C12H8AuN5O3 (#5)
functional: r2SCAN+D3(BJ)-ATM
remark: without LO-TO splitting
highest zone-center phonon: 3220 cm⁻¹

6H-perovskite NaBa3Ir2O9
functional: r²SCAN
formation energy: -1.97 eV per atom

Ca4CdAs (#123)
functional: r2SCAN+D3(BJ)
volume: 31.7 Å³ per atom

FeAlTiO5 (#36)
functional: r2SCAN+U
volume: 10.8 Å³ per atom